Q: What does r2SCAN meta-GGA give for Mg2NiPd in Fm-3m?
A: The ε″ (interband, 0.5 eV) is 31, the ε″ (interband, 0.75 eV) is 22, the ε″ (interband, 1 eV) is 19, the ε″ (interband, 1.25 eV) is 17, the ε″ (interband, 1.5 eV) is 14 and the ε″ (interband, 2 eV) is 14.

Task: estimate the r2SCAN meta-GGA result for a nitrogen interstitial in Nb2RuB2 in P4/mnc.
Answer: single-atom nitrogen binding energy in the host 0.46 eV, volume change on inserting one N atom 5.9 Å³ and net cell magnetic moment change ΔM for one added N atom 0.00 μB